Ba-Au-Zn compound Ba3AuZn (space group P21/m) by r2SCAN meta-GGA → elastic constant (C11) 25.8 GPa, elastic constant (C12) 8.8 GPa, elastic constant (C13) 12.3 GPa, elastic constant (C22) 33.4 GPa, elastic constant (C23) 10.2 GPa, elastic constant (C33) 18.2 GPa
cesium magnesium mercury telluride (Cs2MgHg2Te4) (space group Ibam) by r2SCAN+rVV10 → density 5.87 g/cm³, energy above competing phases 6 meV/atom, cohesive energy 2.48 eV/atom
a-AlO0.33N0.78/3C-SiC gate stack by r2SCAN with hybrid band edges (remark: a learned potential made the glass; this method failed its lab check) → electron barrier 1.526 eV, hole barrier 0.616 eV
V-W-Al compound V6W5Al (space group Immm) by r2SCAN meta-GGA → volume 14.4 Å³/atom